Calculated properties

Nb1 O4 Tl1 (No. 13) by AM05 => volume of the conventional unit cell (12 atoms) 155.9 Å³
Co1 Fe1 Ge1 V1 (No. 216) by SevenNet-l3i5 (machine-learned potential) => volume of the conventional unit cell (16 atoms) 191.0 Å³
Mg1 Rh3 Zn2 (No. 164) by DFT-r2SCAN => cell volume V (Z = 1) 82.26 Å³, volume per atom 13.71 Å³
O6 Pb2 Ru1 Ta1 (No. 148) by DFT-PBEsol => unit cell volume (hexagonal axes) 377.7 Å³, number of formula units Z 3
C20H16Cl4Cu4N4 (No. 2) by HSE06+D3(BJ) => volume of the unit cell (Z = 1) 541.3 Å³
C2 Nb1 V3 (No. 74) by r2SCAN+rVV10 => volume of the unit cell 283.2 Å³, number of atoms in the cell 24
C2 Lu1 W1 (No. 227) by DFT-r2SCAN => unit-cell volume 757.8 Å³, number of atoms in the cell 64
Ba4SrFe3O12 (Im-3m) by r2SCAN+U => cell volume (Z = 2) 548.0 Å³
zinc-blende MgSe (No. 216) by WC => volume of the unit cell (8 atoms) 215.1 Å³
F8 Si1 Zn2 (No. 12) by DFT-PBEsol => conventional cell volume (Z = 2) 240.4 Å³
Hg2 Se2 Ti1 (No. 164) by r2SCAN+rVV10 => unit-cell volume 120.8 Å³, number of formula units Z 1
C4 Hf1 W2 Zr1 (No. 12) by SevenNet-0 (machine-learned potential) => unit cell volume (16 atoms) 184.2 Å³, volume per atom 11.51 Å³
Cs1 Ir1 Te2 (No. 166) by r2SCAN+D3(BJ)-ATM => cell volume V (hexagonal axes, 12 atoms) 366.5 Å³
PbGe2Br6 (C2/m) by DFT-PBEsol (remark: doubtful: it relaxed to a cell whose proportions differ from the given one's by over 8%) => cell volume (18 atoms) 760.1 Å³, volume per atom 42.23 Å³
Co8 Fe4 Ge3 Si1 (No. 221) by PET-OMat-S (machine-learned potential) => cell volume (16 atoms) 185.8 Å³
Eu3 Ge5 (No. 63) by DFT-r2SCAN => cell volume V 745.3 Å³, number of atoms in the cell 32